DFT results

According to r2SCAN with HSE06 band edges, V(Sn) in ZnSn2O5 in No. 63 (remark: further charges may be stable) has a N_unpaired (q = +2) of 0.00, a N_unpaired (q = +1) of 1, a N_unpaired (q = 0) of 0.00, a N_unpaired (q = -1) of 1, a N_unpaired (q = -2) of 0.00 and a N_unpaired (q = -3) of 1.
According to DFT (LDA), YPtNiIn in No. 186 (remark: doubtful: it includes the strain energy of another functional's geometry) has an E_f of -0.70 eV/atom.
According to PET-OMat-S (machine-learned potential), Cs2PbClBr5 in No. 107 has an E_f of -1.32 eV/atom.
At the DFT-r2SCAN level, CuNiAsS2 in No. 36 shows a plasma energy ħω_p of 1.93 eV, a root-mean-square Fermi velocity of 2.41 ×10⁵ m/s, a product of resistivity and mean free path of 34.6 ×10⁻¹⁶ Ω m², an ω_p,min of 1.58 eV, a maximum plasma frequency of 2.25 eV and a resistivity–mean free path product along the best axis of 27.4 ×10⁻¹⁶ Ω m².
At the DFT-r2SCAN level, UCr2Si2 in I4/mmm shows a reflectivity at 450 nm of 48 %, a reflectivity at 550 nm of 51 %, a reflectivity at 633 nm of 52 % and a reflectivity at 650 nm of 52 %.
According to DFT-r2SCAN, Pd3CuSb8 in R-3 has an interband imaginary permittivity ε″ at 3 eV of 17 and an interband imaginary permittivity ε″ at 5 eV of 5.0.
According to DFT-r2SCAN, ordered V3W0.5Mo0.5 in No. 38 has a plasma energy ħω_p of 4.63 eV, a root-mean-square Fermi velocity of 3.21 ×10⁵ m/s, a product of resistivity and mean free path of 8.04 ×10⁻¹⁶ Ω m², an ω_p,min of 3.25 eV, a maximum plasma frequency of 6.05 eV and a resistivity–mean free path product along the best axis of 4.90 ×10⁻¹⁶ Ω m².
According to DFT-r2SCAN, Pt5GeSb in No. 123 has a perceptual lightness L* of 82, an a* coordinate in CIELAB color space of 0.00, a color parameter b* of -2 and a C*_ab of 2.
According to DFT-PBEsol, ordered In0.8Al0.2P0.8Sb0.2 in No. 44 has an isotropic shear modulus μ (Hill approximation) of 30.00 GPa, a Young's modulus (Voigt–Reuss–Hill average) of 77.84 GPa, a ν (Hill average) of 0.297, a calculated Vickers hardness (empirical relation) of 4.531 GPa and a polycrystalline longitudinal elastic wave velocity v_l of 4.706 km s⁻¹.
According to DFT-r2SCAN, CoPdSi in P4/nmm has a nearest-neighbour bond length d(Co–Si) of 2.26 Å and a nearest-neighbour bond length d(Pd–Si) of 2.39 Å.
At the DFT-r2SCAN level, the (10-1) surface of Zr2Ni2P3 in C2/m (no spin) shows a vacuum work function of 4.35 eV.
According to DFT-HSE06, a nearest-neighbor P(Ge)–Al(Ge) pair in hexagonal germanium(IV) oxide has an E_bind for Al(Ge)[0] + P(Ge)[+] → (Al(Ge)–P(Ge))[+] (energy cost of separating the pair) of 0.43 eV and an E_bind for Al(Ge)[-] + P(Ge)[+] → (Al(Ge)–P(Ge))[0] (energy cost of separating the pair) of 1.05 eV.
At the r2SCAN shifted to the HSE06 gap level, Ra2SrIrO6 in No. 225 shows a direct optical absorption coefficient α at λ = 589 nm of 0.61 per μm and a η_max of an ideal 0.5 μm thick solar cell (direct transitions only) of 17.8 %.
According to r2SCAN+rVV10, shandite-type Pd3Pb2S2 has a mean atomic volume of 20.4 Å3/atom.
At the DFT-r2SCAN level, Ca3Pd2Au4 in No. 12 shows a density of states at the Fermi level with spin-orbit coupling of 0.40 per eV per atom.
According to LAK, ordered Sc0.75In0.25N in No. 221 ((001) in-plane biaxial strain of -1%) has a calculated direct gap E_g,dir of 1.312 eV.
According to r2SCAN+rVV10, Rh(001) bonded to matlockite-structured BiOCl(001) (remark: this method failed a lab check: a work of adhesion's change between two substrates) has a work of separation of 0.82 J m-2, a min(W_sep, 2γ_metal) of 0.82 J m-2 and a wetting angle of 137 degrees.
At the r2SCAN+rVV10 level, KRuP in No. 129 shows a width of the photon-energy range with hyperbolic dispersion of 0.00 eV and an average interband dielectric loss factor ε″ over the 800–2500 nm band of 9.5.
At the HSE06+SOC level, BaIrIn4 in Pmma shows a Seebeck tensor component S_aa at room temperature without doping of 13 uV/K, a Seebeck tensor component S_aa at 600 K without doping of 22 uV/K, a Seebeck tensor component S_aa at 900 K without doping of 24 uV/K, a b-axis Seebeck coefficient α_b (undoped, T = 300 K) of 3 uV/K, a b-axis Seebeck coefficient α_b (undoped, T = 600 K) of 6 uV/K and a b-axis Seebeck coefficient α_b (undoped, T = 900 K) of 9 uV/K.
At the DFT-r2SCAN level, ZrTi4N6 in No. 63 shows a bulk modulus of 262 GPa.
At the HSE06+SOC level, electrons in BaCa2In6O12 in P-6 shows a maximum PF/τ at room temperature of 2.2 ×10¹⁰ W/(m K² s), a maximum PF/τ at 600 K of 6.0 ×10¹⁰ W/(m K² s) and a maximum PF/τ at 900 K of 11 ×10¹⁰ W/(m K² s).
According to DFT-r2SCAN, Ac(SO4)F in C2/m has a m_h at 7° to the (001) plane normal of 4.1 m0, a hole effective mass at 7° from the a axis of 17 m0 and a hole effective mass along the b axis of 36 m0.
At the DFT-r2SCAN level, VWSi2 in No. 10 shows a density of 8.83 g cm⁻³, a ΔE vs. competing phases of 49 meV per atom, a crystal binding energy relative to isolated atoms of 5.87 eV/atom and a D(E_F) of 0.47 per eV per atom.
At the r2SCAN+U+rVV10 level, RbTl2CrBr6 in No. 148 shows a formation energy relative to the convex hull of 54 meV per atom, a density of 5.08 g cm⁻³ and a ΔH_f (incl. SOC) of -1.110 eV/atom.